Calculated properties

We ran PBEsol on GaAs and found that its average linear CTE at room temperature from full quasi-harmonic PBEsol calculations is 6.5 10⁻⁶/K and its fraction of the positive contribution to thermal expansion canceled by modes with negative Grüneisen parameters at room temperature (PBEsol) is 14 %. When GaAs (F-43m) is measured, the linear thermal expansion coefficient is 5.73 10⁻⁶/K (300 K).